BaSrBi3Sb3 [P-4m2] / MACE-MPA-0 (machine-learned potential) / volume of the unit cell: 257.6 Å³ / number of formula units Z: 1
PbBi2Te4 [I-4m2] / GFN1-xTB (tight binding) / volume of the unit cell (Z = 2): 452.7 Å³
Hf2MnRh [P4/mmm] / r2SCAN-L / volume of the unit cell: 65.49 Å³ / number of atoms in the cell: 4
MnPd3Co3Pt [P4mm] / PET-OMat-S (machine-learned potential) / volume of the unit cell (Z = 1): 109.0 Å³
Ni2RuTaO6 [R3] / PET-OMat-S (machine-learned potential) / volume of the unit cell (hexagonal axes, Z = 3): 325.6 Å³
Ca2YP [I4/mmm] / r2SCAN / volume of the unit cell (16 atoms): 452.5 Å³
MnP-type NiSi [Pnma] / optB86b-vdW / volume of the unit cell (Z = 4): 96.75 Å³
SrMg40Zn7N32 [Imm2] / r2SCANh / volume of the unit cell: 1973 Å³ / number of formula units Z: 2 / volume per atom: 12.33 Å³
DyPt4In4 [P63/mmc] / r2SCAN / volume of the unit cell (Z = 2): 361.8 Å³
Ru3Zn [P-6m2] / PBEsol / volume of the unit cell: 53.61 Å³ / number of formula units Z: 1
IrCu4Al5 [C2/m] / HISS / volume of the unit cell: 282.2 Å³ / number of formula units Z: 2
CaPdNiP2 [I-4m2] / r2SCAN+SOC / volume of the unit cell: 154.3 Å³ / number of formula units Z: 2 / volume per atom: 15.43 Å³